[r2SCAN+rVV10] Ag2CuCdBr6 in P1: electron density of states mass = 7.0 m_e, effective density of conduction states at 300 K = 4.7e+20 per cm³, distance to the next conduction band of its spin = 1.70 eV, hole mass = 4.3 m_e, hole density of states mass = 6.9 m_e, effective density of valence states at 300 K = 4.5e+20 per cm³
[r2SCAN] lutetium scandate in Pnma: electron density of states mass = 4.6 m_e, effective density of conduction states at 300 K = 2.5e+20 per cm³, distance to the next conduction band = 0.00 eV, hole mass = 2.5 m_e, hole density of states mass = 4.7 m_e, effective density of valence states at 300 K = 2.6e+20 per cm³